First-principles data

Ce<sub>4</sub>TiO<sub>4</sub>S<sub>4</sub> (C2/m, No. 12) by r2SCAN → total magnetic moment 4.00 μB per formula unit
Cs2MnF4 (I4/mmm) by vdW-DF (remark: other calculations of this phase find no net moment) → total magnetic moment per formula unit 5.00 μB
EuMgPd (Pnma) by r2SCAN (remark: the magnetic order is undecided) → net magnetic moment 7.12 μB per formula unit
P-Cu<sub>2</sub>WS<sub>4</sub> by r2SCAN+rVV10 → total magnetic moment 0.00 μB per formula unit
CoIr (P4/mmm) by r2SCAN (remark: other calculations of this phase find no net moment) → net magnetic moment 2.80 μB per formula unit
TiNb<sub>2</sub>C<sub>3</sub> (P-3m1, No. 164) by r2SCAN → magnetic moment 0.00 μB/formula unit
YAgBr<sub>2</sub>Cl<sub>2</sub> (Cmmm, No. 65) by HSEsol → total magnetic moment 0.00 μB per formula unit
MnCoNiGe (F-43m, No. 216) by PBE → magnetic moment 4.85 μB/formula unit